{"compound": "film of Nb2Se3(10-1) on calcium fluoride (111)", "method": "r2SCAN+rVV10", "remark": "this method failed a lab check: work of separation", "interface separation energy [J m⁻²]": 0.355}
{"compound": "Ag1 Cu1 Sr1", "space_group": "I-4m2", "method": "r²SCAN", "electronic DOS at the Fermi energy [per eV per atom]": 0.40}